r2SCAN+SOC run on Ca3Mn2Si4O14 (C2/c, No. 15) finished: spin magnetisation = 0.34 T
r2SCAN+SOC run on NiIr3 (C2/m, No. 12) finished: spin magnetisation = 0.22 T
r2SCAN+SOC run on FeCo4Ni8 (C2/m) finished: spin magnetisation = 1.33 T
r2SCAN+SOC run on Na14Mn2O9 (P-3, No. 147) finished: spin magnetisation = 0.33 T
r2SCAN+SOC run on ZrFe3Zn9 (C2/m) finished: spin magnetisation = 0.16 T
r2SCAN+SOC run on VMn2Rh3 (Pmmm, No. 47) finished: spin magnetisation = 0.07 T
r2SCAN+SOC run on VNi14Sb (P4/mmm, No. 123) finished: spin magnetisation = 0.38 T
r2SCAN+SOC run on VCo2Ir (P4/mmm, No. 123) finished: spin magnetisation = 0.42 T
r2SCAN+SOC run on Co7Ni3 (Amm2, No. 38) finished: spin magnetisation = 1.64 T
r2SCAN+SOC run on Ca3YCo8P8 (P4/mmm, No. 123) finished: spin magnetisation = 0.24 T
r2SCAN+SOC run on Li2CrTiSe4 (P2/m) finished: spin magnetisation = 0.31 T
r2SCAN+SOC run on MgCr2F12 (P-1) finished: spin magnetisation = 0.13 T